DFT results

We ran r2SCAN on Bi2Te3O10 in C2/c, #15 (-2.25% biaxial strain in the (001) plane) and found that its d_max from Bi to its first coordination shell is 2.557 Å and its perpendicular strain ε_⊥ along the (001) normal is 1.185 %.